DFT results

Compound; Functional; Remark; Result
hexagonal WC; GGA-PBEsol; -; unit cell volume (2 atoms) 20.64 Å³
lillianite Pb3Bi2S6; HSE; it relaxed far from the starting structure; "unit-cell volume 1152 Å³; number of formula units Z 4"